r2SCAN+rVV10 gives RbSH (R3m) a conventional cell volume (hexagonal axes, Z = 3) of 229.8 Å³ and a volume per atom of 25.53 Å³.

hybrid DFT (HSE06) gives LiCsO (Cmce) a volume of the unit cell of 565.0 Å³, a number of formula units Z of 8 and a volume per atom of 23.54 Å³.